Calculated properties

- tetragonal AlBiO3 (space group I4/mcm, #140): r²SCAN unit cell volume 214.0 Å³, number of formula units Z 4
- antifluorite Na2S (space group Fm-3m, #225): r²SCAN unit-cell volume 275.9 Å³, number of atoms in the cell 12
- MgCd3Zn2Te6 (space group P3m1): rSCAN unit-cell volume (12 atoms) 390.9 Å³
- MoCu3 (space group Pmmn): SevenNet-0 (machine-learned potential) unit cell volume (Z = 2) 101.6 Å³
- MnCoP (space group Pnma): SevenNet-l3i5 (machine-learned potential) cell volume (12 atoms) 135.3 Å³
- tetragonal HgSnSe2 (space group I-42d, #122): PBEsol conventional cell volume (16 atoms) 526.7 Å³
- LiNbO3-type ZnSnO3 (space group R3c): HSE06 conventional cell volume (hexagonal axes, Z = 6) 336.6 Å³, volume per atom 11.22 Å³
- hexagonal CdTi4C3 (space group P63/mmc, #194): r²SCAN volume of the unit cell (Z = 2) 201.3 Å³